formula	symmetry	functional	result
CuCaP2O7	P2_1/c	DFT (r2SCAN)	stiffness coefficient c46 -13.9 GPa
Cs2RbFe(CN)6	P21/c	DFT (r2SCAN)	stiffness coefficient c11 19.8 GPa; stiffness coefficient c12 15.2 GPa; stiffness coefficient c13 10.2 GPa; stiffness coefficient c22 27.4 GPa; stiffness coefficient c23 9.4 GPa; stiffness coefficient c33 21.2 GPa
InCaGe	C2/m	DFT (r2SCAN)	stiffness coefficient c11 86.2 GPa; stiffness coefficient c12 24.6 GPa; stiffness coefficient c13 33.7 GPa; stiffness coefficient c22 99.9 GPa; stiffness coefficient c23 39.7 GPa; stiffness coefficient c33 64.6 GPa
Al3Rh2FeZr2Hf	Amm2	DFT (r2SCAN)	stiffness coefficient c44 60.8 GPa; stiffness coefficient c55 83.5 GPa; stiffness coefficient c66 86.2 GPa
MnZn2SbO6	P1	r2SCAN+U	stiffness coefficient c11 328 GPa; stiffness coefficient c12 159 GPa; stiffness coefficient c13 131 GPa; stiffness coefficient c22 277 GPa; stiffness coefficient c23 106 GPa; stiffness coefficient c33 264 GPa
SnSbTe4	C2/m	r2SCAN+rVV10	stiffness coefficient c44 11.3 GPa; stiffness coefficient c55 5.0 GPa; stiffness coefficient c66 11.5 GPa; stiffness coefficient c15 1.1 GPa; stiffness coefficient c25 -3.4 GPa; stiffness coefficient c35 1.1 GPa
RhNb8	I4/mmm	DFT (r2SCAN)	stiffness coefficient c11 297 GPa; stiffness coefficient c12 143 GPa; stiffness coefficient c13 142 GPa; stiffness coefficient c33 280 GPa; stiffness coefficient c44 41.5 GPa; stiffness coefficient c66 52.9 GPa
SiBiP	Cc	r2SCAN+rVV10	stiffness coefficient c11 44.1 GPa; stiffness coefficient c12 8.7 GPa; stiffness coefficient c13 25.4 GPa; stiffness coefficient c22 147 GPa; stiffness coefficient c23 39.5 GPa; stiffness coefficient c33 105 GPa
Au4Mg4Sr3	Immm	DFT (r2SCAN)	stiffness coefficient c11 74.8 GPa; stiffness coefficient c12 48.2 GPa; stiffness coefficient c13 34.0 GPa; stiffness coefficient c22 69.1 GPa; stiffness coefficient c23 27.6 GPa; stiffness coefficient c33 81.2 GPa
high-temperature cubic potassium chlorate(VII)	-	DFT (r2SCAN)	stiffness coefficient c11 27.5 GPa; stiffness coefficient c12 13.3 GPa; stiffness coefficient c44 10.6 GPa
LaZnSn	P63/mmc	DFT (r2SCAN)	stiffness coefficient c11 133 GPa; stiffness coefficient c12 35.2 GPa; stiffness coefficient c13 41.7 GPa; stiffness coefficient c33 82.0 GPa; stiffness coefficient c44 52.9 GPa
AlPd6Cr	Cmmm	DFT (r2SCAN)	stiffness coefficient c44 69.7 GPa; stiffness coefficient c55 90.4 GPa; stiffness coefficient c66 91.5 GPa